We ran r2SCAN+rVV10 on RbSnBrCl2 (space group P21/m) and found that its formation energy relative to the convex hull is 12 meV atom⁻¹, its cohesive energy per atom is 3.24 eV atom⁻¹, its volumetric mass density is 3.62 g/cm³ and its spin-orbit-corrected formation energy per atom is -1.559 eV atom⁻¹. We ran r2SCAN+rVV10 on Rb4PaPu3S8 (rubidium protactinium plutonium sulfide) (space group R-3m) and found that its Pa spin moment magnitude (with SOC) is 0.93 Bohr magnetons, its Pu spin moment magnitude (with SOC) is 4.73 Bohr magnetons and its net spin magnetic moment including spin–orbit interaction is 16.46 μB per formula unit. We ran r2SCAN meta-GGA on Ti5Al intermetallic (space group P-62m) and found that its absorption cross section per particle volume (C_abs/V) for a small sphere immersed in water, 400 to 700 nm is 13 μm²/μm³ and its absorption cross section per particle volume (C_abs/V) for a small sphere immersed in water, 700 to 1350 nm is 3.8 μm²/μm³. We ran r2SCAN meta-GGA on Bi2SmO4I (space group P4/mmm) (temperature: 600 K) and found that its median phonon mean free path for heat conduction is 7.2 nm, its median velocity of the phonons responsible for heat conduction is 2.0 km s⁻¹ and its median heat-carrier lifetime is 4.4 ps. We ran r2SCAN meta-GGA on DyCr6Ge6 (space group Amm2) and found that its atomic volume is 15.8 Å³ per atom. When Ta4Si3 (tantalum silicide) (space group P-31m) is calculated with r2SCAN meta-GGA, the ΔE_f is -0.52 eV atom⁻¹. When Li3Mn2TiSe6 (lithium manganese titanium selenide) (space group C2/m) is calculated with r2SCAN meta-GGA, the atomic volume is 19.2 Å³ per atom. When GaTiV2O6 (space group R3) is calculated with r2SCAN+U, the atomic volume is 10.2 Å³ per atom. We ran r2SCAN+rVV10 with HSE06 band edges on In vacancy in monoclinic InSe (space group C2/m) (remark: further charges may be stable) and found that its (1-/2-) defect level above the top of the valence band is 0.62 eV, its (1-/2-) defect level below the bottom of the conduction band is 0.95 eV, its (2-/3-) defect level above the top of the valence band is 0.99 eV and its (2-/3-) defect level below the bottom of the conduction band is 0.59 eV. We ran r2SCAN meta-GGA on La2MgAl2 intermetallic (space group P4/mbm) and found that its site-resolved magnetic moment (La) is 0.11 Bohr magnetons and its site-resolved magnetic moment (Mg) is 0.04 Bohr magnetons. We ran DFT (PBEsol) on Zr3V4Fe2 intermetallic (space group P-1) (remark: the magnetic order is undecided) and found that its maximum on-site magnetic moment is 0.81 Bohr magnetons, its μ_0M_s is 0.03 T, its abs(P(E_F)) is 8 % and its ferromagnetic stabilization energy relative to the lowest competing magnetic order is 0.0 meV per magnetic atom. When a (100) slab of C11H10Cl2CuIN2S2 (space group P-1) (top layer H (out of CH), then S (out of CS), C (out of CH), H (out of CH), H, C, S, C (out of CS), C, C (out of CH) and H) is calculated with r2SCAN+rVV10, the direction-averaged surface stress (tensile positive) is 0.1 N/m. When conduction electrons in Mg3MoN4 (magnesium molybdenum nitride) (space group Pmn2_1) is calculated with r2SCAN + spin-orbit coupling, the Seebeck coefficient S at T = 600 K and doping concentration 1e+18 cm⁻³ is -805 uV/K, the Seebeck coefficient S at T = 600 K and doping concentration 1e+19 cm⁻³ is -607 uV/K, the Seebeck coefficient S at T = 600 K and doping concentration 1e+20 cm⁻³ is -408 uV/K and the Seebeck coefficient S at T = 600 K and doping concentration 1e+21 cm⁻³ is -210 uV/K. We ran r2SCAN+U on NaLi2FeCO7P (space group P2_1) and found that its O 2p orbital occupancy per atom is 5.0 and its occupied O 2p band centre relative to the VBM is -4.50 eV. We ran r2SCAN+rVV10 with HSE06 band edges on cadmium-site lithium in ordered Mg0.5Cd0.5Te (space group Cm) (under growth conditions most conducive to the defect, on the 2a site at (0.5, 0, 0.5)) (remark: further charges may be stable) and found that its defect formation enthalpy with the Fermi energy at midgap is 0.21 eV. When AgCuZnF6 (silver copper zinc fluoride) (space group P-31c) is calculated with r2SCAN meta-GGA, the K_0 is 67 GPa.